## ilmenite-type zinc metastannate, holes
HSE06 + spin-orbit coupling results
absolute Seebeck coefficient S(T = 900 K) at doping level N = 1e+18 cm⁻³: 906 μV/K
absolute Seebeck coefficient S(T = 900 K) at doping level N = 1e+19 cm⁻³: 708 μV/K
absolute Seebeck coefficient S(T = 900 K) at doping level N = 1e+20 cm⁻³: 510 μV/K
absolute Seebeck coefficient S(T = 900 K) at doping level N = 1e+21 cm⁻³: 312 μV/K

## monoclinic stannous oxalate (SnC2O4) in C2/c, holes
HSE06 + spin-orbit coupling results
absolute Seebeck coefficient S(T = 900 K) at doping level N = 1e+18 cm⁻³: 817 μV/K
absolute Seebeck coefficient S(T = 900 K) at doping level N = 1e+19 cm⁻³: 619 μV/K
absolute Seebeck coefficient S(T = 900 K) at doping level N = 1e+20 cm⁻³: 420 μV/K
absolute Seebeck coefficient S(T = 900 K) at doping level N = 1e+21 cm⁻³: 218 μV/K

## Cs2HgSe2 in Pbam, holes
r²SCAN + spin-orbit coupling results
absolute Seebeck coefficient S(T = 900 K) at doping level N = 1e+18 cm⁻³: 792 μV/K
absolute Seebeck coefficient S(T = 900 K) at doping level N = 1e+19 cm⁻³: 594 μV/K
absolute Seebeck coefficient S(T = 900 K) at doping level N = 1e+20 cm⁻³: 396 μV/K
absolute Seebeck coefficient S(T = 900 K) at doping level N = 1e+21 cm⁻³: 200 μV/K

## monoclinic barium dititanate (BaTi2O5) in C2/m, electrons
HSE06 + spin-orbit coupling results
absolute Seebeck coefficient S(T = 900 K) at doping level N = 1e+18 cm⁻³: -642 μV/K
absolute Seebeck coefficient S(T = 900 K) at doping level N = 1e+19 cm⁻³: -444 μV/K
absolute Seebeck coefficient S(T = 900 K) at doping level N = 1e+20 cm⁻³: -251 μV/K
absolute Seebeck coefficient S(T = 900 K) at doping level N = 1e+21 cm⁻³: -92 μV/K

## ScAlO3 in P21/m, holes
HSE06 + spin-orbit coupling results
absolute Seebeck coefficient S(T = 900 K) at doping level N = 1e+18 cm⁻³: 867 μV/K
absolute Seebeck coefficient S(T = 900 K) at doping level N = 1e+19 cm⁻³: 669 μV/K
absolute Seebeck coefficient S(T = 900 K) at doping level N = 1e+20 cm⁻³: 471 μV/K
absolute Seebeck coefficient S(T = 900 K) at doping level N = 1e+21 cm⁻³: 274 μV/K

## orthorhombic Mg3CdO4 in Pmn2_1, electrons
HSE06 + spin-orbit coupling results
absolute Seebeck coefficient S(T = 900 K) at doping level N = 1e+18 cm⁻³: -502 μV/K
absolute Seebeck coefficient S(T = 900 K) at doping level N = 1e+19 cm⁻³: -306 μV/K
absolute Seebeck coefficient S(T = 900 K) at doping level N = 1e+20 cm⁻³: -131 μV/K

## monoclinic titanium trisulfide (TiS3) in P2_1/m, electrons
r²SCAN + spin-orbit coupling results
remark: The undoped crystal's own electrons and holes change the coefficient by 10 μV/K or more up to 10¹⁹ per cm³ at 600 K and up to 10¹⁹ at 900 K, and the second set's often at heavier doping and lower temperature too. Those values, of which some even have their sign reversed, hang on the gap, and on giving electrons and holes the same relaxation time. r2SCAN usually makes a gap too narrow. HSE06 gives these bands a gap of 1.08 eV
absolute Seebeck coefficient S(T = 900 K) at doping level N = 1e+18 cm⁻³: 18 μV/K
absolute Seebeck coefficient S(T = 900 K) at doping level N = 1e+19 cm⁻³: -155 μV/K
absolute Seebeck coefficient S(T = 900 K) at doping level N = 1e+20 cm⁻³: -267 μV/K
absolute Seebeck coefficient S(T = 900 K) at doping level N = 1e+21 cm⁻³: -117 μV/K

## rhombohedral potassium hexafluorophosphate (KPF6) in R-3, holes
HSE06 + spin-orbit coupling results
remark: The holes are so heavy that they may hop rather than move in bands, which the calculation assumes
absolute Seebeck coefficient S(T = 900 K) at doping level N = 1e+18 cm⁻³: 882 μV/K
absolute Seebeck coefficient S(T = 900 K) at doping level N = 1e+19 cm⁻³: 684 μV/K
absolute Seebeck coefficient S(T = 900 K) at doping level N = 1e+20 cm⁻³: 486 μV/K
absolute Seebeck coefficient S(T = 900 K) at doping level N = 1e+21 cm⁻³: 289 μV/K

## Mg7SiN6 in Ibam, electrons
HSE06 + spin-orbit coupling results
absolute Seebeck coefficient S(T = 900 K) at doping level N = 1e+18 cm⁻³: -476 μV/K
absolute Seebeck coefficient S(T = 900 K) at doping level N = 1e+19 cm⁻³: -282 μV/K
absolute Seebeck coefficient S(T = 900 K) at doping level N = 1e+20 cm⁻³: -115 μV/K

## KCN in Pmmn, holes
HSE06 + spin-orbit coupling results
absolute Seebeck coefficient S(T = 900 K) at doping level N = 1e+18 cm⁻³: 823 μV/K
absolute Seebeck coefficient S(T = 900 K) at doping level N = 1e+19 cm⁻³: 624 μV/K
absolute Seebeck coefficient S(T = 900 K) at doping level N = 1e+20 cm⁻³: 427 μV/K
absolute Seebeck coefficient S(T = 900 K) at doping level N = 1e+21 cm⁻³: 235 μV/K

## orthorhombic Tl2PdSe2 in Pbam, electrons
r²SCAN + spin-orbit coupling results
remark: The undoped crystal's own electrons and holes change the coefficient by 10 μV/K or more up to 10²⁰ per cm³ at 300 K, up to 10²¹ at 600 K and up to 10²¹ at 900 K, and the second set's often at heavier doping and lower temperature too. Those values hang on the overlap, and on giving electrons and holes the same relaxation time. r2SCAN can close a real gap. HSE06 gives these bands a gap of 0.11 eV
absolute Seebeck coefficient S(T = 900 K) at doping level N = 1e+18 cm⁻³: -50 μV/K
absolute Seebeck coefficient S(T = 900 K) at doping level N = 1e+19 cm⁻³: -52 μV/K
absolute Seebeck coefficient S(T = 900 K) at doping level N = 1e+20 cm⁻³: -67 μV/K
absolute Seebeck coefficient S(T = 900 K) at doping level N = 1e+21 cm⁻³: -99 μV/K

## Bi2TeS2 in R3m, electrons
r²SCAN + spin-orbit coupling results
remark: The undoped crystal's own electrons and holes change the coefficient by 10 μV/K or more up to 10¹⁹ per cm³ at 600 K and up to 10¹⁹ at 900 K, and the second set's often at heavier doping and lower temperature too. Those values hang on the gap, and on giving electrons and holes the same relaxation time. r2SCAN usually makes a gap too narrow. HSE06 gives these bands a gap of 0.31 eV
absolute Seebeck coefficient S(T = 900 K) at doping level N = 1e+18 cm⁻³: -58 μV/K
absolute Seebeck coefficient S(T = 900 K) at doping level N = 1e+19 cm⁻³: -110 μV/K
absolute Seebeck coefficient S(T = 900 K) at doping level N = 1e+20 cm⁻³: -140 μV/K

## tetragonal Sr2CaBN3 in P4/mmm, electrons
HSE06 + spin-orbit coupling results
absolute Seebeck coefficient S(T = 900 K) at doping level N = 1e+18 cm⁻³: -507 μV/K
absolute Seebeck coefficient S(T = 900 K) at doping level N = 1e+19 cm⁻³: -311 μV/K
absolute Seebeck coefficient S(T = 900 K) at doping level N = 1e+20 cm⁻³: -138 μV/K

## triclinic Sr3Ga3N5 in P-1, electrons
HSE06 + spin-orbit coupling results
absolute Seebeck coefficient S(T = 900 K) at doping level N = 1e+18 cm⁻³: -456 μV/K
absolute Seebeck coefficient S(T = 900 K) at doping level N = 1e+19 cm⁻³: -262 μV/K
absolute Seebeck coefficient S(T = 900 K) at doping level N = 1e+20 cm⁻³: -101 μV/K

## monoclinic lanthanum oxyorthosilicate (La2SiO5) in C2/c, holes
HSE06 + spin-orbit coupling results
remark: The holes are so heavy that they may hop rather than move in bands, which the calculation assumes
absolute Seebeck coefficient S(T = 900 K) at doping level N = 1e+18 cm⁻³: 835 μV/K
absolute Seebeck coefficient S(T = 900 K) at doping level N = 1e+19 cm⁻³: 637 μV/K
absolute Seebeck coefficient S(T = 900 K) at doping level N = 1e+20 cm⁻³: 438 μV/K
absolute Seebeck coefficient S(T = 900 K) at doping level N = 1e+21 cm⁻³: 242 μV/K

## C14 HfAl2 in P6_3/mmc, electrons
r²SCAN + spin-orbit coupling results
remark: The undoped crystal's own electrons and holes change the coefficient by 10 μV/K or more up to 10²¹ per cm³ at 300 K, up to 10²¹ at 600 K and up to 10²¹ at 900 K, and the second set's often at heavier doping and lower temperature too. Those values hang on the overlap, and on giving electrons and holes the same relaxation time. HSE06 gives these bands no gap
absolute Seebeck coefficient S(T = 900 K) at doping level N = 1e+18 cm⁻³: -8 μV/K
absolute Seebeck coefficient S(T = 900 K) at doping level N = 1e+20 cm⁻³: -11 μV/K
absolute Seebeck coefficient S(T = 900 K) at doping level N = 1e+21 cm⁻³: -33 μV/K

## monazite-type yttrium orthophosphate, holes
r²SCAN + spin-orbit coupling results
remark: The holes are so heavy that they may hop rather than move in bands, which the calculation assumes
absolute Seebeck coefficient S(T = 900 K) at doping level N = 1e+18 cm⁻³: 819 μV/K
absolute Seebeck coefficient S(T = 900 K) at doping level N = 1e+19 cm⁻³: 620 μV/K
absolute Seebeck coefficient S(T = 900 K) at doping level N = 1e+20 cm⁻³: 422 μV/K
absolute Seebeck coefficient S(T = 900 K) at doping level N = 1e+21 cm⁻³: 223 μV/K

## M-fergusonite erbium niobate, holes
r²SCAN + spin-orbit coupling results
absolute Seebeck coefficient S(T = 900 K) at doping level N = 1e+18 cm⁻³: 810 μV/K
absolute Seebeck coefficient S(T = 900 K) at doping level N = 1e+19 cm⁻³: 612 μV/K
absolute Seebeck coefficient S(T = 900 K) at doping level N = 1e+20 cm⁻³: 414 μV/K
absolute Seebeck coefficient S(T = 900 K) at doping level N = 1e+21 cm⁻³: 226 μV/K

## NASICON-type RbSn2(PO4)3, electrons
HSE06 + spin-orbit coupling results
absolute Seebeck coefficient S(T = 900 K) at doping level N = 1e+18 cm⁻³: -551 μV/K
absolute Seebeck coefficient S(T = 900 K) at doping level N = 1e+19 cm⁻³: -354 μV/K
absolute Seebeck coefficient S(T = 900 K) at doping level N = 1e+20 cm⁻³: -170 μV/K

## natisite-type lithium titanium silicate, electrons
r²SCAN + spin-orbit coupling results
absolute Seebeck coefficient S(T = 900 K) at doping level N = 1e+18 cm⁻³: -816 μV/K
absolute Seebeck coefficient S(T = 900 K) at doping level N = 1e+19 cm⁻³: -618 μV/K
absolute Seebeck coefficient S(T = 900 K) at doping level N = 1e+20 cm⁻³: -420 μV/K
absolute Seebeck coefficient S(T = 900 K) at doping level N = 1e+21 cm⁻³: -222 μV/K

## orthorhombic NaHgPO4 in Cmcm, holes
r²SCAN + spin-orbit coupling results
absolute Seebeck coefficient S(T = 900 K) at doping level N = 1e+18 cm⁻³: 854 μV/K
absolute Seebeck coefficient S(T = 900 K) at doping level N = 1e+19 cm⁻³: 656 μV/K
absolute Seebeck coefficient S(T = 900 K) at doping level N = 1e+20 cm⁻³: 458 μV/K
absolute Seebeck coefficient S(T = 900 K) at doping level N = 1e+21 cm⁻³: 262 μV/K

## Ge2Sb2Se5 in P-3m1, electrons
r²SCAN + spin-orbit coupling results
remark: The undoped crystal's own electrons and holes change the coefficient by 10 μV/K or more up to 10¹⁹ per cm³ at 600 K and up to 10¹⁹ at 900 K, and the second set's often at heavier doping and lower temperature too. Those values, of which some even have their sign reversed, hang on the gap, and on giving electrons and holes the same relaxation time. r2SCAN usually makes a gap too narrow. HSE06 gives these bands a gap of 0.38 eV
absolute Seebeck coefficient S(T = 900 K) at doping level N = 1e+18 cm⁻³: 29 μV/K
absolute Seebeck coefficient S(T = 900 K) at doping level N = 1e+19 cm⁻³: -151 μV/K
absolute Seebeck coefficient S(T = 900 K) at doping level N = 1e+20 cm⁻³: -216 μV/K

## monoclinic BiGaZrO5 in C2/c, electrons
r²SCAN + spin-orbit coupling results
absolute Seebeck coefficient S(T = 900 K) at doping level N = 1e+18 cm⁻³: -741 μV/K
absolute Seebeck coefficient S(T = 900 K) at doping level N = 1e+19 cm⁻³: -543 μV/K
absolute Seebeck coefficient S(T = 900 K) at doping level N = 1e+20 cm⁻³: -345 μV/K
absolute Seebeck coefficient S(T = 900 K) at doping level N = 1e+21 cm⁻³: -153 μV/K

## MgZrN2 in Pnma, holes
r²SCAN + spin-orbit coupling results
absolute Seebeck coefficient S(T = 900 K) at doping level N = 1e+18 cm⁻³: 608 μV/K
absolute Seebeck coefficient S(T = 900 K) at doping level N = 1e+19 cm⁻³: 410 μV/K
absolute Seebeck coefficient S(T = 900 K) at doping level N = 1e+20 cm⁻³: 223 μV/K
absolute Seebeck coefficient S(T = 900 K) at doping level N = 1e+21 cm⁻³: 98 μV/K